DFT (r2SCAN) predicts that intermetallic Gd3Co4Sn13 in Pm-3n, no. 223 has a total magnetic moment per atom of 0.00 μB per atom.

DFT (r2SCAN) predicts that intermetallic Fe3Pd in Pm-3n, no. 223 has a total magnetic moment per atom of 2.29 μB per atom.

DFT (r2SCAN) predicts that manganese cobalt silicide (MnCoSi) in P-62m, no. 189 has a total magnetic moment per atom of 1.43 μB per atom.

AM05 gives intermetallic TaWCo3Al3 in Pmm2, no. 25 a total magnetic moment per atom of 0.02 μB per atom.